Within DFT (r2SCAN), the Li-Hg-Cd-Ga compound LiHg2Cd4Ga in I4/mcm is found to have a total magnetic moment of 0.00 μB/formula unit.
Within DFT (r2SCAN), the Hf-Ta-Cr compound HfTaCr in Imma is found to have a total magnetic moment of 0.00 μB/formula unit.
Within DFT (r2SCAN), W5V5Ge2C8 in R3m is found to have a net moment of 0.00 μB per formula unit.
Within DFT (PBE), the cadmium cobalt oxide CdCoO2 in Pmc21 (remark: another spin order may be lower) is found to have a magnetic moment of 3.07 μB/formula unit.
Within DFT (PBE), layered antiperovskite Li7O2Br3 is found to have a total magnetic moment of 0.00 μB/formula unit.
K2Ag4S3 in C2/m was studied in hybrid DFT (HSE06), where its magnetic moment per formula unit equals 0.00 μB.
the U-Sc-Bi compound UScBi2 in R-3m was studied in DFT (PBE), where its total magnetic moment equals 0.00 μB per formula unit.
V2Li7O6F3 in C2/m was studied in r2SCAN+U, where its total magnetic moment per formula unit equals 0.00 μB.
LiCdBeGaO4 in Pc was studied in DFT (r2SCAN), where its magnetic moment equals 0.00 μB/formula unit.
Fe2PdB2 in P4/mbm was studied in DFT-LDA (remark: another spin order may be lower), where its magnetic moment per formula unit equals 3.05 μB.
Within DFT (PBEsol), the vanadium molybdenum zirconium nitride VMo5ZrN7 in R3m is found to have a magnetic moment per formula unit of 0.23 μB.
Lu2MnNiO6 in P21/c was studied in PBE+U, where its net moment per formula unit equals 5.0 μB.
the titanium tantalum oxide TiTaO4 in P21/c was studied in LDA+U (remark: other calculations of this phase find no net moment), where its net magnetic moment per formula unit equals 0.98 μB.
Within DFT-LDA, the Mn-Pt-Ni compound Mn2PtNi in P4/mmm (remark: not the ground state) is found to have a net magnetic moment per formula unit of 7.84 μB.
BeV2BP in P-6m2 was studied in DFT (r2SCAN), where its net moment equals 0.00 μB/formula unit.
the aluminum hafnium nitride AlHf3N4 in Pm-3m was studied in r2SCAN+rVV10, where its total spin moment equals 0.00 μB/formula unit.